Ge2Te3 [P-31m, No. 162]
functional: r2SCAN+rVV10
conventional cell volume: 295.3 Å³
number of atoms in the cell: 10
volume per atom: 29.53 Å³

NiCu [Pm-3m, No. 221]
functional: DFT (r2SCAN)
cell volume (2 atoms): 21.89 Å³
volume per atom: 10.94 Å³

SrBi2HfO6 [R3, No. 146]
functional: r2SCAN+D3(BJ)
unit cell volume (hexagonal axes, 30 atoms): 463.7 Å³
volume per atom: 15.46 Å³

WHfSi2 [Pmc21]
functional: MACE-MPA-0 (machine-learned potential)
remark: doubtful: it relaxed to a cell whose proportions differ from the given one's by over 8%
unit-cell volume (8 atoms): 122.8 Å³

SbF3 [Fm-3m]
functional: DFT (LDA)
unit cell volume: 172.0 Å³
number of atoms in the cell: 16

Na2HPO4 [P21, No. 4]
functional: DFT-PBEsol
volume of the unit cell (16 atoms): 182.8 Å³
volume per atom: 11.42 Å³

Sr2CdO3 [Immm, No. 71]
functional: DFT (r2SCAN)
unit cell volume (12 atoms): 188.0 Å³

ZrTa2MoSiGe [C2]
functional: DFT-PBEsol
cell volume V (12 atoms): 197.6 Å³

BaAuZn2Ga [I4mm]
functional: DFT-PBEsol
unit-cell volume (10 atoms): 215.0 Å³

Ba(IO3)2 [Cc, No. 9]
functional: r2SCAN+rVV10
cell volume: 598.0 Å³
number of atoms in the cell: 36

rock-salt InN [Fm-3m]
functional: PET-MAD-S 1.6 (machine-learned potential)
volume of the unit cell: 100.7 Å³
number of atoms in the cell: 8
volume per atom: 12.59 Å³

LiNbO2 [R3m, No. 160]
functional: DFT-PBEsol
unit-cell volume (hexagonal axes, 12 atoms): 114.1 Å³
volume per atom: 9.508 Å³

Ba2SrMg2In2 [R-3m, No. 166]
functional: DFT (r2SCAN)
conventional cell volume (hexagonal axes): 738.1 Å³
number of formula units Z: 3

CuPb3Se2Te2 [Pm]
functional: DFT (r2SCAN)
conventional cell volume: 246.5 Å³
number of formula units Z: 1

ScMn2AlC [P4/mmm, No. 123]
functional: DFT (r2SCAN)
conventional cell volume (5 atoms): 74.80 Å³

KBi2 [Fd-3m, No. 227]
functional: r2SCAN+rVV10
cell volume (24 atoms): 854.6 Å³

Ru4RhAl5 [P4/mmm, No. 123]
functional: PET-OMat-S (machine-learned potential)
conventional cell volume: 135.5 Å³
number of atoms in the cell: 10

TiVO4 [I-4m2, No. 119]
functional: DFT-PBE
unit-cell volume (12 atoms): 136.9 Å³
volume per atom: 11.41 Å³

TiW3O8 [P63mc, No. 186]
functional: r2SCAN+U
unit-cell volume (Z = 2): 277.0 Å³
volume per atom: 11.54 Å³

CsSc12Hf8B4S18 [Pmm2, No. 25]
functional: DFT-PBEsol
conventional cell volume: 774.0 Å³
number of formula units Z: 1

Y3Ag2In [P4/mmm, No. 123]
functional: PET-OMAD-S (machine-learned potential)
conventional cell volume (6 atoms): 143.1 Å³

GaAlPSb [Pmm2, No. 25]
functional: DFT-PBE
unit cell volume: 101.5 Å³
number of formula units Z: 1

Mn2IrGe [P4/mmm, No. 123]
functional: DFT (r2SCAN)
cell volume V: 56.27 Å³
number of formula units Z: 1
volume per atom: 14.07 Å³

PdPbF6 [R-3, No. 148]
functional: DFT (r2SCAN)
remark: doubtful: two programs disagree under PBEsol
volume of the conventional unit cell (hexagonal axes): 370.4 Å³
number of atoms in the cell: 24

Ba7Nb6O21 [R-3m]
functional: r2SCAN+rVV10
conventional cell volume (hexagonal axes): 1433 Å³
number of formula units Z: 3

VO2(B) [C2/m]
functional: DFT-PBE
unit cell volume (24 atoms): 274.2 Å³

ScTi8O6 [P2/c]
functional: DFT (r2SCAN)
conventional cell volume: 367.8 Å³
number of atoms in the cell: 30

Mg2SiSe4 [Fd-3m]
functional: CAM-B3LYP
cell volume (56 atoms): 1238 Å³

SnGe2I6 [C2/m]
functional: r2SCAN+rVV10
unit cell volume (Z = 2): 675.9 Å³

Heusler TaNi2Ga
functional: HSE12s
unit cell volume: 206.6 Å³
number of formula units Z: 4

Be2N [P-3m1, No. 164]
functional: DFT-PBEsol
cell volume V (Z = 1): 24.33 Å³
volume per atom: 8.110 Å³

AgGaBr4 [C2/m, No. 12]
functional: PBE+D3(BJ)
volume of the unit cell: 321.7 Å³
number of formula units Z: 2